Calculated properties

Calculations on BaSn3Sb2 (C2/m) with r²SCAN+rVV10 yield an electron occupation of the 5p subshell per barium atom of 6.0, a barium 5p band centre (filled states only, Fermi level at zero) of -14.26 eV, an electron occupation of the 5s subshell per tin atom of 1.6, a tin 5s band centre (filled states only, Fermi level at zero) of -6.80 eV, an electron occupation of the 5p subshell per tin atom of 2.4 and a tin 5p band centre (filled states only, Fermi level at zero) of -3.17 eV.